{"formula": "PdPtCu2", "sg": "P4/mmm", "xc": "r2SCAN meta-GGA", "volume [Å³/atom]": 13}
{"formula": "tetragonal Ba4Bi2O", "sg": "I4/mmm", "xc": "r2SCAN+SOC", "remark": "The undoped crystal's own electrons and holes change the coefficient by 10 μV/K or more up to 10¹⁸ per cm³ at 600 K and up to 10¹⁹ at 900 K, and the second set's often at heavier doping and lower temperature too. Those values hang on the gap, and on giving electrons and holes the same relaxation time. r2SCAN usually makes a gap too narrow. HSE06 gives these bands a gap of 0.48 eV", "undoped Seebeck coefficient with scattering by density of states (300 K) [μV/K]": -114, "undoped Seebeck coefficient with scattering by density of states (600 K) [μV/K]": -85, "undoped Seebeck coefficient with scattering by density of states (900 K) [μV/K]": -64}
{"formula": "orthorhombic TiTaAl", "sg": "Pnma", "xc": "r2SCAN meta-GGA", "elastic constant (C44) [GPa]": 90.5, "elastic constant (C55) [GPa]": 48.1, "elastic constant (C66) [GPa]": 83.7}
{"formula": "monoclinic Sr6Y2Al4O15", "sg": "C2", "case": "Sr vacancy, site 4c at 0.16 0.56 0.97, in the growth that favours it most", "xc": "r2SCAN with HSE06 band edges", "remark": "further charges may be stable", "formation energy with Fermi level at valence band top (charge -1) [eV]": 4.40, "formation energy with Fermi level at valence band top (charge -2) [eV]": 6.06}